KBaScMoO6 in P63mc | r2SCAN | E_form -2.81 eV/atom
cubic ReO3(1 0 0) surface in Pm-3m | r2SCAN | γ_surf 0.94 J/m^2